{"compound": "MgZrPdAg", "space_group": "F-43m", "system": "(110) face, 13.9 Å thick film", "method": "DFT-r2SCAN", "specific surface energy [J m⁻²]": 1.30}
{"compound": "Zr4SiN2", "space_group": "Cmcm", "system": "(131) surface", "method": "DFT-PBEsol", "specific surface energy [J m⁻²]": 1.98}
{"compound": "Ta3N", "space_group": "R-3c", "system": "(20-25) face", "method": "DFT-r2SCAN", "specific surface energy [J m⁻²]": 2.80}
{"compound": "Ga3Al2As3Sb2", "space_group": "Cm", "system": "(010) face, 4.1 Å thick film", "method": "PET-MAD-S 1.6 (machine-learned potential)", "specific surface energy [J m⁻²]": 0.55}
{"compound": "TiTaO3N", "space_group": "P212121", "system": "(111) face", "method": "DFT-r2SCAN", "remark": "perhaps lowered by a distortion", "specific surface energy [J m⁻²]": 1.42}
{"compound": "Cd3ZnSe4", "space_group": "P-43m", "system": "(100) surface, ending in half a plane of Cd over 2 Se", "method": "r2SCAN+rVV10", "specific surface energy [J m⁻²]": 0.61}
{"compound": "Zr5Ti3Tc", "space_group": "R3", "system": "(10-10) face", "method": "DFT-r2SCAN", "specific surface energy [J m⁻²]": 1.84}
{"compound": "ZrTi2Nb2N5", "space_group": "I4mm", "system": "(110) face, 4.4 Å thick film", "method": "DFT-HSE06", "remark": "doubtful: it includes the strain energy of another functional's geometry", "specific surface energy [J m⁻²]": 1.35}
{"compound": "MgFe6Ge6", "space_group": "P6/mmm", "system": "(10-11) face, 11.3 Å thick film", "method": "CHGNet 0.3.0 (machine-learned potential)", "specific surface energy [J m⁻²]": 0.69}
{"compound": "Ga2TeSe2", "space_group": "Cc", "system": "(110) face", "method": "r2SCAN+rVV10", "remark": "may be polar", "specific surface energy [J m⁻²]": 0.55}
{"compound": "Si3O3(PO4)2", "space_group": "P-3c1", "system": "(01-11) surface", "method": "r2SCAN+rVV10", "remark": "may be polar", "specific surface energy [J m⁻²]": 1.74}
{"compound": "CaCu2Si2", "space_group": "I4/mmm", "system": "(112) face", "method": "DFT-PBEsol", "specific surface energy [J m⁻²]": 1.31}